1. CsPbCl3 (space group I4/mcm): r2SCAN+rVV10 unit cell volume 692.8 Å³, number of formula units Z 4